Computed values

We ran r2SCAN with spin–orbit coupling on holes in the valence band of chalcopyrite AlCuSe<sub>2</sub> and found that its maximum S²σ/τ at 300 K for abs(S) ≥ 100 μV/K is 12 ×10¹⁰ W/(m K² s). When conduction-band electrons in GaZnAgTe<sub>3</sub> (Cm) is calculated with HSE06 with spin–orbit coupling, the maximum S²σ/τ at 300 K for abs(S) ≥ 100 μV/K is 4.6 ×10¹⁰ W/(m K² s) and the maximum S²σ/τ at 600 K for abs(S) ≥ 100 μV/K is 19 ×10¹⁰ W/(m K² s). We ran r2SCAN with spin–orbit coupling on conduction-band electrons in half-Heusler SnPtTh (remark: The undoped crystal's own electrons and holes change the coefficient by 10 μV/K or more up to 10¹⁸ per cm³ at 600 K and up to 10¹⁹ at 900 K, and the second set's often at heavier doping and lower temperature too. Those values hang on the gap, and on giving electrons and holes the same relaxation time. HSE06 gives these bands a gap of 0.95 eV) and found that its maximum S²σ/τ at 300 K for abs(S) ≥ 100 μV/K is 25 ×10¹⁰ W/(m K² s). When holes in the valence band of SnSO<sub>4</sub> (P-1) is calculated with HSE06 with spin–orbit coupling, the maximum power factor divided by relaxation time at 300 K is 4.5 ×10¹⁰ W/(m K² s), the maximum power factor divided by relaxation time at 600 K is 12 ×10¹⁰ W/(m K² s) and the maximum power factor divided by relaxation time at 900 K is 19 ×10¹⁰ W/(m K² s).